Simulation summary

C8H6P2O2Te4 (space group P-1), at 1.5 GPa by rVV10 -> mean density of states in a window of roughly ±0.4 eV centred on E_F 0.120 states/eV per atom
ScInAl2N4 (space group P4/mmm) by WC (remark: doubtful: it includes the strain energy of another functional's geometry) -> E_form -1.12 eV per atom